r2SCAN predicts that NaTlCu$_{2}$F$_{8}$ (I422) has an energy above hull of 0.0 meV/atom, a cohesive energy of 3.62 eV/atom, a density of 5.80 g/cm³ and a formation energy with spin-orbit coupling of -2.106 eV/atom. r2SCAN predicts that BaBON (P2$_{1}$/c) has an energy above hull of 0.0 meV/atom, a cohesive energy of 6.09 eV/atom and a density of 4.96 g/cm³.